Simulation summary

| Compound | Symmetry | Functional | Stiffness matrix element C33 [GPa] | Stiffness matrix element C44 [GPa] | Poisson's ratio (Hill) | Speed of sound (longitudinal, polycrystalline) [km s⁻¹] | vt (polycrystal) [km s⁻¹] | θD from elastic constants [K] |
|---|---|---|---|---|---|---|---|---|
| Ti₂Mn₃Au | P6₃/mmc, #194 | DFT (r2SCAN) | 283.1 | 63.68 | 0.349 | 5.705 | 2.748 | 385.3 |